compound  symmetry  theory  remark  result
La3O12RuSr3Zn2  Cm  r2SCAN  -  Ru 4d orbital occupancy per atom 5.5; ruthenium 4d band centre (filled states only, valence band top at zero) -4.81 eV; O 2p orbital occupancy per atom 5.0; oxygen 2p band centre (filled states only, valence band top at zero) -2.82 eV
BiGe2O10Sb3  P1  r2SCAN  doubtful: the cell and its end members may not have kept one structure  E_mix (ref. Bi2GeO5 and Sb2GeO5, both Cmc21) -5.395 meV per atom